[GGA-PBEsol] potassium technetium oxide K3Tc4O12 (Im-3m): resistivity of a square wire of width 8 nm at 300 K, including spin-orbit coupling = 11.1 μΩ-cm